{"formula": "Ba3Cu4Al4", "sg": "I-43m, no. 217", "xc": "DFT (r2SCAN)", "calculated band gap [eV]": 0.00}
{"formula": "V4Mn5Al", "sg": "P4/mmm, no. 123", "xc": "DFT (r2SCAN)", "states at the Fermi level per eV per atom of its element (V 3d)": 0.51, "states at the Fermi level per eV per atom of its element (Mn 3d)": 0.35, "states at the Fermi level per eV per atom of its element (Al 3p)": 0.21}
{"formula": "ScZr2Bi", "sg": "Cmcm, no. 63", "xc": "DFT (r2SCAN)", "phonon-limited resistivity at 300 K [μΩ cm]": 80.9}
{"formula": "K3CeAc2O6", "sg": "C2/m, no. 12", "xc": "r2SCAN+U", "electron density of states mass [m_e]": 0.38, "effective density of conduction states at 300 K [per cm³]": 5.9e+18, "distance to the next conduction band of its spin [eV]": 0.70, "distance to the conduction bottom of the other spin [eV]": 0.02, "hole density of states mass [m_e]": 19, "effective density of valence states at 300 K [per cm³]": 2e+21}